Computed values

r2SCAN predicts that Ga1 Ni1 Si1 in F-43m has a Ni–Ga nearest-neighbor distance of 2.38 Å and a Ni–Si nearest-neighbor distance of 2.38 Å.